Calculated properties

DFT-r2SCAN gives orthorhombic Ca28 Ga11 (Imm2) a hydrostatic bulk modulus of 29.0 GPa. r²SCAN+U+rVV10 gives Mn3In2Cl8 (C2/m) an energy above hull of 38 meV/atom and a density of 3.17 g/cm³. DFT-r2SCAN predicts that tetragonal Ni7 P2 Sb1 (I4/mmm) has a colour CIELAB (L*) of 77, a colour CIELAB (a*) of 0.00, a colour CIELAB (b*) of 6 and a colour CIELAB (C*) of 6. LDA (VWN) predicts that a freestanding sheet of monoclinic S2 Se2 Ti1 Zr1 (P2/m) (1 layer thick) has a computed band gap of 0.00 eV. r²SCAN+U predicts that TlTi2F7 (Cmmm) has a computed least direct gap of 1.91 eV and a computed band gap with spin-orbit coupling of 1.91 eV. HSE06 with spin–orbit coupling gives conduction electrons in orthorhombic O7 Sc3 Ta1 (C2221) a highest power factor over relaxation time (300 K) of 9.2 ×10¹⁰ W/(m K² s), a highest power factor over relaxation time (600 K) of 18 ×10¹⁰ W/(m K² s) and a highest power factor over relaxation time (900 K) of 21 ×10¹⁰ W/(m K² s). DFT-HSE06 predicts that O migration by the interstitial mechanism in MoS2 (P63/mmc) (bulk 2H, charge 0) has a migration barrier (within the (0 0 1) plane) of 1.86 eV. r²SCAN+rVV10 gives Sr8AuN4 (R-3m) (remark: metallic, and in good metals electrons carry most of the heat) a bulk over shear modulus of 2.05, a longitudinal sound speed of 3.63 km/s, a transverse sound speed of 1.97 km/s, a mean sound speed of 2.20 km/s, a Debye temperature of 216 K and a minimum lattice thermal conductivity of 0.46 W/(m K). r²SCAN+rVV10 gives a tetragonal YSi2 (001)/monoclinic InGa3N4 (010) [wurtzite (11-20)] junction a shortest distance across of 1.75 Å and an interface dipole of 0.38 eV. SevenNet-l3i5 (machine-learned potential) gives trigonal Cl6 In1 Pb1 Sc1 (P312) an elastic constant C44 of 5.11 GPa, a Poisson's ratio (Hill average) of 0.366, a longitudinal speed of sound in a polycrystal of 2.499 km/s, a transverse speed of sound in a polycrystal of 1.148 km/s and an elastic Debye temperature of 119.8 K. r²SCAN with HSE06 band edges gives the point defect N_Se in monoclinic Cu2 S2 Se2 Si1 Zn1 (C2) (Δμ at the growth limit of lowest defect ΔH_f) (remark: further charges may be stable) a formation energy with Fermi level in mid gap of 2.42 eV. r²SCAN+U predicts that monoclinic Ni4 O5 Zn1 (C2/m) has a computed least direct gap of 2.92 eV. DFT-r2SCAN predicts that monoclinic Pb2 S3 Zn1 (C2/m) has a mean electron effective mass of 0.26 m_e. DFT-r2SCAN predicts that tetragonal Ir4 Ru1 W5 (P4/mmm) has a shear modulus of 193 GPa, a Young's modulus of 491 GPa, a Poisson ratio of 0.27, a density of 20 g/cm³, a hydrostatic bulk modulus of 354 GPa and a universal anisotropy index of 0.72. r²SCAN+U gives rhombohedral Mn2 O6 Sr3 (R-3c) a mean electron effective mass of 6.40 m_e. r²SCAN+rVV10 with HSE06 band edges predicts that P63/mmc Nb2GaC(0001) on R-3c Al2O3(0001) (remark: this method failed a lab check: a barrier's change between two metals on one substrate) has an electron barrier of 3.74 eV and a hole barrier of 4.45 eV.